DFT results

EuMoO4F (space group P21/c), (001) surface, ending in O over F (out of OF), O (out of OF) and Mo / r2SCAN meta-GGA / atom-projected moment m of the Eu atoms closest to the surface: 5.80 Bohr magnetons
indium gallium oxide In3GaO6 (space group No. 148), point defect V_O, 18f lattice site located at 0.02, 0.2, 0.4 / DD-RSH-CAM (remark: further charges may be stable) / (+2/+1) CTL above the VBM: 3.62 eV / (+2/+1) CTL below the CBM: 0.48 eV / (+1/0) CTL above the VBM: 3.70 eV / (+1/0) CTL below the CBM: 0.39 eV